Calculated properties

r2SCAN predicts that the (120) surface of Fe2Co13 [P-1] (ending in Fe2Co13 over Fe2Co13) has a moment within spheres of topmost atoms (Co) of 1.98 μB and a moment within spheres of topmost atoms (Fe) of 3.12 μB. r2SCAN gives the (100) face of cubic FeCo [Fd-3m] (terminated by FeCo over FeCo) a moment within spheres of topmost atoms (Fe) of 3.15 μB and a moment within spheres of topmost atoms (Co) of 2.05 μB. r2SCAN+U predicts that the (001) face of monoclinic AgCoF5 [C2/c] (terminated by half a layer of F over F and F) has a moment within spheres of topmost atoms (Co) of 2.99 μB and a moment within spheres of topmost atoms (Ag) of 0.51 μB. r2SCAN predicts that the (110) face of tetragonal CuMg4O5 [I4/mmm] (terminated by CuMg4O5 over CuMg4O5) has a moment within spheres of topmost atoms (Cu) of 0.55 μB. r2SCAN gives the (010) face of orthorhombic CuSO4 (copper sulfate) [Pnma] (terminated by half a layer of O over half a layer of SO2, half a layer of O and Cu) a moment within spheres of topmost atoms (Cu) of 0.63 μB. r2SCAN gives the (001) surface of Ba2Cu2CrF12 [P-1] (ending in F over F) a moment within spheres of topmost atoms (Cu) of 0.86 μB and a moment within spheres of topmost atoms (Cr) of 2.02 μB. r2SCAN+U gives the (010) face of monoclinic Zn2MnTa2O8 [C2/c] (terminated by 2 O over Zn2MnO2 (out of Zn2MnTa2O2), 2 Ta (out of Zn2MnTa2O2) and 4 O) a moment within spheres of topmost atoms (Mn) of 4.04 μB. r2SCAN predicts that the (100) surface of MnTe2 [Pnnm] (ending in Te over Mn) has a moment within spheres of topmost atoms (Mn) of 4.00 μB. r2SCAN predicts that the (111) face of thiospinel CuV2S4 (terminated by half a layer of V over Cu) has a moment within spheres of topmost atoms (V) of 1.69 μB. r2SCAN gives the (11-1) surface of Ag3F8 [P21/c] (ending in half a plane of F over F, Ag, half a plane of F and F) a moment within spheres of topmost atoms (Ag) of 0.00 μB. r2SCAN+U gives the (001) face of orthoferrite TmFeO3 (terminated by O over 2 O and Tm) (remark: 4f moments left out) a moment within spheres of topmost atoms (Fe) of 3.78 μB. r2SCAN predicts that the (20-1) face of monoclinic MnNb2Se4 [C2/m] (terminated by Se over Se and Nb) has a moment within spheres of topmost atoms (Mn) of 4.29 μB. r2SCAN gives the (110) face of cubic Co7Ga [Fm-3m] (terminated by half a layer of Co over Co3Ga) a moment within spheres of topmost atoms (Co) of 2.01 μB. r2SCAN gives the (011) face of orthorhombic CoGe (cobalt monogermanide) [Pnma] (terminated by Ge over Co) a moment within spheres of topmost atoms (Co) of 1.04 μB. r2SCAN gives the (103) face of tetragonal NiPd5 [P4/mmm] (terminated by NiPd5 over NiPd5) a moment within spheres of topmost atoms (Pd) of 0.34 μB and a moment within spheres of topmost atoms (Ni) of 1.22 μB. r2SCAN+U gives the (011) face of monoclinic BaMnFeF7 [P21/c] (terminated by F over F, half a layer of F and BaFeF) a moment within spheres of topmost atoms (Fe) of 3.99 μB and a moment within spheres of topmost atoms (Mn) of 4.10 μB. r2SCAN gives the (100) face of orthorhombic Ti9Se2 [Pbam] (terminated by half a layer of Ti over half a layer of Ti, half a layer of Ti, half a layer of Ti and Se) a moment within spheres of topmost atoms (Ti) of 1.39 μB.